| Formula | Space group | Functional | Result |
|---|---|---|---|
| monoclinic ordered Hf0.5Ti0.5O2 | C2/m | MACE-MPA-0 (machine-learned potential) | unit-cell volume (24 atoms) 315.2 Å³ |
| rhombohedral GeSiCSn | R3m | PET-OMat-S (machine-learned potential) | volume of the conventional unit cell (hexagonal axes) 227.7 Å³; number of formula units Z 3 |